When C15H11NO [P-1] is calculated with r2SCAN+rVV10, the valence-band separation E_v1 − E_v2 is 0.01 eV.
When LaY3O6 [C2] is calculated with HSE, the calculated E_g (direct) is 5.32 eV and the calculated E_g^SOC is 5.16 eV.
We ran r²SCAN on YNiGe2 [Immm] and found that its perceptual lightness L* is 76, its redness (a*) is -1, its CIE b* is 3 and its chroma in the CIE L*a*b* colour space is 3.
When Ba₂ScGaSe₅ [Cmc2₁, No. 36] (at a temperature of 600 K) is calculated with r2SCAN+rVV10, the phonon thermal conductivity is 1.0 W/(m·K), the isotopically pure lattice thermal conductivity is 1.0 W/(m·K), the lattice thermal conductivity at a grain size of 100 nm is 0.87 W/(m·K), the phononic thermal diffusivity is 0.70 mm²/s, the C_V is 1.47 MJ/(m³ K) and the anharmonic linewidth/frequency (heat-capacity-weighted, %) is 3.7.
We ran r2SCAN shifted to the HSE06 gap on Ca₅Co₂N₆ [C2/c, No. 15] and found that its calculated absorption onset relative to the band gap is 0.12 eV, its photon energy hν at the 10 per micron onset of direct absorption is 1.87 eV, its α_dir(589 nm) is 15 per μm and its ideal solar cell efficiency for a 0.5 μm thick absorber with direct absorption only is 25.6 %.
When Ba₂PVN₄ [P4mm, No. 99] is calculated with WC, the calculated band-gap energy is 0.0 eV.
We ran r2SCAN + spin-orbit coupling on MgC2O4·2H2O [Fddd] and found that its hole-band spin splitting is 0.00 meV, its valence-band spin-splitting coefficient α is 0.00 eV Å, its spin-orbit-induced spin splitting in the conduction band is 0.00 meV and its conduction-band spin-splitting constant α is 0.00 eV Å.
We ran r2SCAN and r2SCAN+rVV10 on TlF [Pbcm, No. 57] and found that its optical dielectric constant is 4.45, its ionic part of the relative permittivity is 15.5, its refr. index is 2.11, its birefringence Δn is 0.054, its reflectance R (hν < E_g) is 0.127 and its electronic polarizability is 5.22 Å³ per formula unit. Experiment gives it a refractive index of 2.055 (at 589 nm).